compound	symmetry	theory	ΔH$_{f}$ [eV per atom]
tristrontium dibismuthide	I$\bar{4}$2d	r2SCAN+rVV10	-1.10